| Crystal | Symmetry | System | Method | Frequency below which heat is carried in 100 nm grains (50%) [cm-1] | Frequency below which heat is carried in 100 nm grains (90%) [cm-1] |
|---|---|---|---|---|---|
| AgInGeTe4 | I-4, #82 | at 600 kelvin | r2SCAN+rVV10 | 29 | 51 |
| Ba2RhTaO6 | P63/mmc | at 300 K | r2SCAN | 77 | 293 |
| Ca3ZnGe5O14 | P321, #150 | at 300 kelvin | r2SCAN | 73 | 330 |
| YMgScS4 | Imma, #74 | at 300 kelvin | r2SCAN | 69 | 225 |
| SnGe2Si | I-42d, #122 | at 600 kelvin | r2SCAN | 65 | 163 |
| KLi3B4O8 | R-3 | at 300 K | r2SCAN | 60 | 149 |
| Ba2TbNbO6 | I4/m, #87 | at 300 kelvin | r2SCAN | 127 | 351 |
| Zr2O(AsO4)2 | Cmce, #64 | at 300 kelvin | r2SCAN | 85 | 285 |
| Mg31ZnO32 | Pm-3m, #221 | at 600 kelvin | r2SCAN | 219 | 451 |
| La2WO6 | P212121 | at 300 K | r2SCAN | 45 | 144 |
| Sr2SnS4 | Ama2, #40 | at 300 kelvin | r2SCAN+rVV10 | 47 | 153 |
| CuGeF6 | P-1, #2 | at 600 kelvin | r2SCAN | 74 | 393 |
| AgAlSiSe4 | I-4, #82 | at 300 kelvin | r2SCAN+rVV10 | 38 | 123 |
| Al2S3 | Cc | at 600 K | r2SCAN | 71 | 189 |
| Gd5Lu3O12 | I212121 | at 600 K | r2SCAN | 57 | 133 |
| Sr2MgBiSb | Cmc21 | at 300 K | r2SCAN+rVV10 | 41 | 92 |